Calculated properties

formula & symmetry & system & method & remark & result \\
\hline
(Y₀.₇₅Sc₀.₂₅)₂O₃ & Ia-3 & random alloy & HSE & - & theoretical energy gap including spin-orbit interaction 5.69 eV; theoretical direct band gap 5.75 eV \\
NiRh₃Ga₂ & P-3m1 & (11-20) facet, NiRh₃Ga₂ termination above NiRh₃Ga₂ & r²SCAN & - & site-projected magnetic moment of the outermost Rh atoms 0.31 Bohr magnetons; site-projected magnetic moment of the outermost Ni atoms 1.06 Bohr magnetons \\
FeSi-type ZrSb & - & - & PBEsol + SOC & - & electron–phonon coupling constant λ 0.24; percentage of the electron-phonon coupling constant λ from the three lowest branches 18 %; superconducting critical temperature Tc 0.00 K; anisotropic Tc 0.00 K; renormalized Sommerfeld coefficient γ0(1 + λep) 2.6 mJ/(K² mol of formula units); spin-summed density of states at the Fermi energy 0.44 per eV per atom \\
Rb₂Li₂ZrS₄ & C2/m & - & r2SCAN shifted to the HSE06 gap & - & theoretical absorption onset relative to the band gap 0.09 eV; lowest photon energy with direct absorption coefficient α_dir ≥ 10 μm⁻¹ 3.48 eV; direct optical absorption coefficient α at λ = 589 nm 0.00 per μm; ideal solar cell efficiency for a 0.5 μm thick absorber with direct absorption only 14.7 % \\
Ta₂Fe₃Sn & P6₃/mmc & - & r²SCAN & - & Ta-projected spin moment magnitude from a calculation with spin-orbit coupling 0.18 Bohr magnetons; Fe-projected spin moment magnitude from a calculation with spin-orbit coupling 2.50 Bohr magnetons \\
ordered Mg₀.₅Zn₀.₅S & Pna2₁ & - & HSE & - & theoretical Eg 4.03 eV \\
LaNiAl4Ge2 & R-3m & -2% biaxial strain in the (0001) plane & GGA-PBEsol & - & lowest optical-branch frequency at the BZ center (negative for an imaginary mode) 88.49 cm^-1 \\
Lu₂CI₂ & P-3m1 & - & r2SCAN+rVV10 & - & elastic constant C11 139 GPa; elastic constant C12 35.5 GPa; elastic constant C13 8.9 GPa; elastic constant C33 49.0 GPa; elastic constant C44 10.6 GPa; elastic constant C14 1.1 GPa \\
Cu₂Ni₂Mo₃O₁₂ & C2/c & - & r2SCAN+U & - & bulk modulus K 67 GPa \\
Sb₂TeSe₂ & Pnma & - & r2SCAN+rVV10 & - & me* (DOS) 0.78 mₑ; conduction-band effective DOS at 300 K 1.7e+19 cm^-3; spacing of the two lowest CBs 0.00 eV; hole effective mass mh* 0.16 mₑ; valence-band density-of-states effective mass 0.31 mₑ; effective density of states at the valence band edge at 300 K 4.4e+18 cm^-3 \\
InGa3Bi & C2/m & - & r²SCAN & - & interband imaginary permittivity ε″ at 3 eV 9.3; interband imaginary permittivity ε″ at 5 eV 2.7 \\
MgHgZn₂Te₄ & P3m1 & - & r²SCAN & - & lattice parameter a 4.450 angstrom; unit-cell parameter c 14.72 angstrom \\
ScNb₂C₃ & Pnma & - & r²SCAN & - & elastic constant C44 186 GPa; elastic constant C55 230 GPa; elastic constant C66 186 GPa \\
TiSn₃S₇Te & P3m1 & +1.2% uniaxial strain along [11-20] & HSE & doubtful: the average over energy may be far from the value at the Fermi level itself, and can even change the other way & near-Fermi-level density of states (DOS, window half-width ≈ 0.4 eV) 0.178 states/eV per atom \\
WAlN₂ & P3m1 & - & RPA@r2SCAN & doubtful: it includes the strain energy of another functional's geometry & formation energy -0.62 eV/atom \\
SnO(SO₄) & C2/c & at 300 K & r²SCAN & - & heat capacity at constant volume (Cv) 2.06 MJ/(m³ K) \\
film of Au(111) on Ba₂ZnO₃(010) & - & - & r2SCAN+rVV10 with HSE06 band edges & this method failed a lab check: a barrier's change between two metals on one substrate & Schottky barrier height for electrons 3.63 eV; Schottky barrier height for holes 0.84 eV \\
LaTiN₂ & P4/nmm & - & r²SCAN & - & average volume per atom 14.4 Å3/atom \\
Ti₃IrO & Cmcm & - & r²SCAN & - & elastic constant C11 352 GPa; elastic constant C12 152 GPa; elastic constant C13 107 GPa; elastic constant C22 308 GPa; elastic constant C23 165 GPa; elastic constant C33 358 GPa \\
RaWN₃ & C2/m & - & HSE & - & theoretical direct band gap 2.16 eV; theoretical energy gap including spin-orbit interaction 2.05 eV; theoretical minimum vertical band gap in the presence of SOC 2.14 eV \\
Cu₂CdSnTeSe₃ & Cm & - & r2SCAN+rVV10 & - & first-neighbor distance r(Cu–Se) 2.40 angstrom; first-neighbor distance r(Cu–Te) 2.55 angstrom; first-neighbor distance r(Sn–Se) 2.58 angstrom; first-neighbor distance r(Cd–Se) 2.66 angstrom \\
CoP & Pnma & - & r²SCAN & - & cobalt 3d density of states at the Fermi energy per eV per cobalt atom 0.40; phosphorus 3p density of states at the Fermi energy per eV per phosphorus atom 0.16 \\
ZrNi2Si2 & I4/mmm & (100) surface, 7.5 Å film & GGA-PBEsol & - & near-Fermi-level density of states (DOS, window half-width ≈ 0.2 eV) 0.870 states/eV per atom \\
NASICON-type CuTi₂(PO₄)₃ & - & - & r²SCAN & - & first-neighbor distance r(P–O) 1.53 angstrom; first-neighbor distance r(Ti–O) 1.91 angstrom; first-neighbor distance r(Cu–O) 2.27 angstrom \\
defect chalcopyrite ZnGa₂Te₄ & I-4 & - & r²SCAN & - & formation energy -0.47 eV/atom \\
CsTlAsH & P3m1 & - & r2SCAN+rVV10 & - & formation energy -0.27 eV/atom \\
clinopyroxene CaMgSi₂O₆ & - & O vacancy (V_O), site 8f at 0.14 0.25 0.68 & r2SCAN with HSE06 band edges & further charges may be stable & luminescence band width at 300 K for capture of an electron by the defect with charge +1 0.84 eV \\
Ba₂CaPd₃O₆ & Fmmm & N replacing O (N_O), site 16m at 0 0.12 0.19 & HSE & - & acceptor ionization energy (0/-1) 1.39 eV; (0/-1) charge transition level below the CBM 1.67 eV \\
Ba₉Sc₂Si₆O₂₄ & R-3 & - & r²SCAN & - & B/G ratio 1.71; vl 5.63 km s⁻¹; transverse speed of sound 3.23 km s⁻¹; average sound velocity 3.59 km s⁻¹; θD 432 K; lower limit of lattice thermal conductivity 1.1 W/(m·K) \\
Fe₂V₃P₆O₂₄Te & P1 & - & r2SCAN+U shifted to the HSE06 gap & - & refractive index n (λ → ∞) 1.89; ε_inf 3.56; refractive index n (λ = 589 nm) 1.74; zero-frequency electronic birefringence Δn(0) 0.034; birefringence Δn at 589 nm 0.331; lowest photon energy with direct absorption coefficient α_dir ≥ 1 μm⁻¹ 1.81 eV \\
ordered In₀.₅Ga₀.₅N & I-42d & (102) facet & r²SCAN & - & VBM depth below vacuum 5.55 eV \\
IrSb₂O₆ & P4₂/mnm & - & r²SCAN & - & density of states at the Fermi energy including spin-orbit interaction 0.18 per eV per atom \\